We ran r2SCAN+rVV10 on Ga2MgTe4 (space group No. 82) and found that its cell volume (Z = 2) is 446.5 Å³.
We ran MACE-MPA-0 (machine-learned potential) on In5AgNi2Pd2 (space group No. 156) and found that its cell volume is 192.2 Å³ and its number of atoms in the cell is 10.
When ordered Si0.375Ge0.625 (space group No. 215) is calculated with DFT (PBE), the cell volume is 178.8 Å³ and the number of atoms in the cell is 8.
When Zr6As2O (space group No. 12) is calculated with DFT (PBEsol), the cell volume (18 atoms) is 323.6 Å³.
When potassium calcium trifluoride (KCaF3) (space group No. 123) is calculated with r2SCAN meta-GGA, the cell volume (Z = 1) is 79.55 Å³.
We ran HSE06 hybrid DFT on MoTa5 (space group No. 164) and found that its cell volume (Z = 1) is 105.7 Å³ and its volume per atom is 17.61 Å³.
When ZnCd2Hg2Te5 (space group No. 119) is calculated with r2SCAN meta-GGA, the cell volume is 678.8 Å³, the number of formula units Z is 2 and the volume per atom is 33.94 Å³.
When β-trilithium tantalate is calculated with r2SCAN meta-GGA (remark: doubtful: the cell isn't fully relaxed), the cell volume is 594.8 Å³, the number of formula units Z is 8 and the volume per atom is 9.293 Å³.
When V3Se4 (space group No. 2) is calculated with PET-OMat-S (machine-learned potential), the cell volume is 126.3 Å³ and the number of formula units Z is 1.
When rhombohedral barium titanium oxide is calculated with MACE-MPA-0 (machine-learned potential), the cell volume (hexagonal axes, 15 atoms) is 202.2 Å³ and the volume per atom is 13.48 Å³.
When Pb3Sc2O6 (space group I4/mmm) is calculated with HSE06 hybrid DFT, the cell volume is 338.8 Å³ and the number of atoms in the cell is 22.
We ran r2SCAN meta-GGA on scandium(III) oxide (Sc2O3) (space group No. 167) and found that its cell volume (hexagonal axes, Z = 6) is 350.1 Å³ and its volume per atom is 11.67 Å³.
We ran r2SCAN meta-GGA on ordered In0.5Ga0.5P (space group No. 156) and found that its cell volume is 91.74 Å³, its number of atoms in the cell is 4 and its volume per atom is 22.94 Å³.
We ran DFT (PBE) on Tm3Fe2Zn2 (space group Pnma) and found that its cell volume is 548.8 Å³, its number of atoms in the cell is 28 and its volume per atom is 19.60 Å³.
We ran r2SCAN meta-GGA on AlBe2F7 (space group No. 12) and found that its cell volume (Z = 4) is 556.0 Å³.
We ran HSE06 hybrid DFT on CdSiTeO6 (space group No. 149) and found that its cell volume is 102.7 Å³ and its number of atoms in the cell is 9.
We ran r2SCAN+rVV10 on TiHSe (space group No. 187) and found that its cell volume (3 atoms) is 36.63 Å³ and its volume per atom is 12.21 Å³.
When Sn2Sc6P (space group No. 189) is calculated with r2SCAN meta-GGA, the cell volume is 196.6 Å³, the number of atoms in the cell is 9 and the volume per atom is 21.84 Å³.
When In2B4As3Bi3 (space group No. 156) is calculated with mBEEF, the cell volume is 262.0 Å³ and the number of atoms in the cell is 12.
We ran r2SCAN meta-GGA on VNi6Pt5 (space group Immm) and found that its cell volume (24 atoms) is 308.2 Å³.
When wurtzite magnesium monoxide is calculated with MACE-MPA-0+D3(BJ) (machine-learned potential), the cell volume (4 atoms) is 47.19 Å³.
We ran BLYP on Ti2Ba2S5O (space group No. 139) and found that its cell volume (Z = 2) is 445.8 Å³.
When TiCaK2Se4 (space group No. 1) is calculated with r2SCAN meta-GGA, the cell volume (Z = 3) is 653.8 Å³.
We ran r2SCAN meta-GGA on GaCrO3 (space group C2/c) and found that its cell volume is 420.4 Å³, its number of atoms in the cell is 40 and its volume per atom is 10.51 Å³.